Calculated properties

ZrS2 [Fm-3m]
functional: MACE-MPA-0 (machine-learned potential)
conventional cell volume: 245.8 Å³
number of atoms in the cell: 12
volume per atom: 20.48 Å³

K2HF [P4/mmm, no. 123]
functional: r2SCAN+rVV10
conventional cell volume (4 atoms): 78.88 Å³